Computed values

KNa2Au3SbP in R3m was studied in PBEsol, where its unit cell volume (hexagonal axes, Z = 3) equals 582.8 Å³ and its volume per atom equals 24.28 Å³.
Within r²SCAN, ZrTi2Mo18Se24 (zirconium titanium molybdenum selenide) in P-1 is found to have a unit cell volume of 947.2 Å³ and a number of formula units Z of 1.
Sr2PdPtH8 (strontium palladium platinum hydride) in C2/m was studied in MACE-MPA-0 (machine-learned potential), where its unit cell volume equals 303.9 Å³, its number of formula units Z equals 2 and its volume per atom equals 12.66 Å³.
Within MACE-MPA-0 (machine-learned potential), SrNbO3 (strontium niobium oxide) in R-3m is found to have a unit cell volume (hexagonal axes) of 203.6 Å³ and a number of atoms in the cell of 15.
Within EAM (force field), 4H-Ag in P6_3/mmc is found to have a unit cell volume of 68.41 Å³ and a number of atoms in the cell of 4.
Within PBEsol, CoIrSi2 in P21 is found to have a unit cell volume of 95.97 Å³, a number of formula units Z of 2 and a volume per atom of 12.00 Å³.
Within r²SCAN, Pt8Ga3Ge (platinum gallium germanide) in Pm is found to have a unit cell volume of 180.2 Å³ and a number of formula units Z of 1.
Within r²SCAN, Bi3AsTe6 in R3m is found to have a unit cell volume (hexagonal axes, 30 atoms) of 1040 Å³.
YNi2Zn intermetallic in R-3m was studied in TPSS, where its unit cell volume (hexagonal axes, Z = 3) equals 193.2 Å³.
LiCuS (lithium copper sulfide) in F-43m was studied in r²SCAN+D4, where its unit cell volume (12 atoms) equals 166.9 Å³.
Within MACE-MPA-0 (machine-learned potential), WTi2VC4 (tungsten titanium vanadium carbide) in R3m is found to have a unit cell volume (hexagonal axes) of 237.7 Å³ and a number of formula units Z of 3.
TiC3O8 in C2 was studied in MACE-MPA-0 (machine-learned potential), where its unit cell volume (24 atoms) equals 227.2 Å³.
AgCuO2 (silver copper oxide) in P2_1/c was studied in r²SCAN, where its unit cell volume (Z = 2) equals 92.51 Å³.
Within PET-OMat-S (machine-learned potential), ordered AlP0.25As0.5Sb0.25 in P-42m is found to have a unit cell volume of 195.2 Å³ and a number of atoms in the cell of 8.
Within PET-MAD-S 1.6+D3(BJ) (machine-learned potential), Cu2BiSbS2Cl4 in Amm2 is found to have a unit cell volume of 423.9 Å³, a number of atoms in the cell of 20 and a volume per atom of 21.20 Å³.
Ba3Ag3AuIn2 intermetallic in Cm was studied in PBEsol, where its unit cell volume equals 515.7 Å³ and its number of atoms in the cell equals 18.
Within PBEsol, SnGe2Te6 in C2/c is found to have a unit cell volume of 1110 Å³ and a number of atoms in the cell of 36.
phenakite-type BeP2N4 was studied in HSE06, where its unit cell volume (hexagonal axes, 126 atoms) equals 1160 Å³.
ordered InTe0.5Se0.5 in R3m was studied in PBE+D3(BJ), where its unit cell volume (hexagonal axes, 12 atoms) equals 385.4 Å³.
Within r²SCAN0, BaIn2O4 (barium indium oxide) in P2_1/c is found to have a unit cell volume (Z = 8) of 811.4 Å³.
Nb8Ni3Pd intermetallic in C2/m was studied in HSE06, where its unit cell volume equals 374.4 Å³ and its number of formula units Z equals 2.
PtS2 in P-3m1 was studied in PBE+D3(BJ), where its unit cell volume equals 51.84 Å³, its number of atoms in the cell equals 3 and its volume per atom equals 17.28 Å³.
YScPtPd intermetallic in F-43m was studied in BLYP, where its unit cell volume (16 atoms) equals 328.5 Å³.
TiWRu2N2 (titanium tungsten ruthenium nitride) in P4mm was studied in LDA, where its unit cell volume (Z = 1) equals 69.11 Å³.